{"compound": "ZrCoRuIn", "space_group": "F-43m", "method": "r²SCAN+rVV10", "cell volume (Z = 4) [Å³]": 256.2, "volume per atom [Å³]": 16.01}
{"compound": "Sc6Nb2C7", "space_group": "Fm-3m", "method": "r²SCANh", "conventional cell volume [Å³]": 771.6, "number of formula units Z": 4, "volume per atom [Å³]": 12.86}
{"compound": "Ga2AlInP4", "space_group": "Pm", "method": "PBEsol", "volume of the conventional unit cell [Å³]": 343.2, "number of formula units Z": 2}
{"compound": "NiMnF8", "space_group": "I-4", "method": "r²SCAN+rVV10", "volume of the unit cell [Å³]": 877.6, "number of atoms in the cell": 80}
{"compound": "TbCuTe2", "space_group": "P3m1", "method": "r²SCAN+rVV10", "volume of the unit cell [Å³]": 111.0, "number of formula units Z": 1}
{"compound": "SnGeSeTe", "space_group": "Pmmm", "method": "PBEsol", "unit-cell volume [Å³]": 210.3, "number of formula units Z": 2, "volume per atom [Å³]": 26.29}
{"compound": "Sc2Hf2O7", "space_group": "Fd-3m", "method": "AM05", "conventional cell volume (88 atoms) [Å³]": 1039}
{"compound": "rhombohedral Sb2Te3", "space_group": "R-3m", "method": "r²SCAN+rVV10", "cell volume (hexagonal axes) [Å³]": 495.0, "number of formula units Z": 3}
{"compound": "Y3PtPd2In3", "space_group": "P-62m", "method": "r2SCAN", "cell volume [Å³]": 196.2, "number of atoms in the cell": 9}
{"compound": "RbAgC2N2", "space_group": "R-3m", "method": "PBEsol", "cell volume V (hexagonal axes, 18 atoms) [Å³]": 488.1}
{"compound": "AgCd", "space_group": "Pm-3m", "method": "r2SCAN", "volume of the unit cell [Å³]": 37.38, "number of atoms in the cell": 2, "volume per atom [Å³]": 18.69}
{"compound": "ThFe2P2", "space_group": "I4/mmm", "method": "r²SCAN+rVV10", "unit cell volume [Å³]": 151.4, "number of atoms in the cell": 10}
{"compound": "MnFe3Pt2Ni2", "space_group": "Pmmm", "method": "PBEsol", "unit cell volume [Å³]": 99.01, "number of atoms in the cell": 8}
{"compound": "Mo4AlGeC2", "space_group": "P-6m2", "method": "LDA", "volume of the unit cell (Z = 1) [Å³]": 103.0}
{"compound": "Hf2GaC", "space_group": "P6_3/mmc", "method": "r2SCAN", "cell volume V [Å³]": 129.7, "number of atoms in the cell": 8}
{"compound": "InBr2", "space_group": "Pnna", "method": "PET-MAD-S 1.6 (machine-learned potential)", "unit-cell volume (Z = 8) [Å³]": 866.7}
{"compound": "TmNi2B2C (thulium nickel borocarbide)", "space_group": "I4/mmm", "method": "vdW-DF2", "unit-cell volume (Z = 2) [Å³]": 135.8}
{"compound": "LaY2Cd", "space_group": "P4/mmm", "method": "r2SCAN", "unit-cell volume (4 atoms) [Å³]": 123.9}
{"compound": "cristobalite-type boron orthophosphate", "space_group": "I-4", "method": "HSEsol", "volume of the conventional unit cell (12 atoms) [Å³]": 125.6, "volume per atom [Å³]": 10.47}
{"compound": "Sc2YAlO6", "space_group": "R-3", "method": "r2SCAN", "unit cell volume (hexagonal axes) [Å³]": 353.6, "number of atoms in the cell": 30, "volume per atom [Å³]": 11.79}
{"compound": "PtPd3CuAl3", "space_group": "P4mm", "method": "PBE", "unit cell volume (8 atoms) [Å³]": 114.7, "volume per atom [Å³]": 14.33}
{"compound": "chalcopyrite silver gallium ditelluride", "method": "B3LYP", "volume of the conventional unit cell (16 atoms) [Å³]": 523.2}
{"compound": "Sc5SeS4", "space_group": "R-3m", "method": "LDA", "unit cell volume (hexagonal axes) [Å³]": 510.5, "number of atoms in the cell": 30}
{"compound": "Pb5S3Se2", "space_group": "R-3m", "method": "PBEsol", "unit-cell volume (hexagonal axes) [Å³]": 802.5, "number of formula units Z": 3, "volume per atom [Å³]": 26.75}